perovskite RhCaO3 | PBEsol+DMFT at 600 K | magnetic ions' share of the states at the poorer edge of the gap by DMFT, taken as 0 if there is no gap or a wide band sets it 0.0 %